{"compound": "α-SnS", "space_group": "Pnma", "system": "+2% biaxial strain in the (100) plane", "method": "r²SCAN", "longest Sn–neighbour distance in the first coordination sphere [Å]": 2.656, "strain along the (100) plane normal [%]": -1.463}